SevenNet-l3i5 (machine-learned potential) run on Ca3MgAl16 in Pm finished: volume of the conventional unit cell (20 atoms) = 410.5 Å³